Calculated properties

r2SCAN+rVV10 with HSE06 band edges predicts that Te vacancy in MgTe (space group F-43m) (remark: further charges may be stable) has a (2+/0) CTL above the VBM of 1.61 eV, a (2+/0) CTL below the CBM of 1.72 eV, a (0/-) CTL above the VBM of 2.86 eV and a (0/-) CTL below the CBM of 0.47 eV. HSE06 hybrid DFT predicts that Se_Si-H_i in diamond cubic silicon (space group Fd-3m, cubic) has a (+/0) CTL above the VBM of 1.10 eV and a (+/0) CTL below the CBM of 0.04 eV.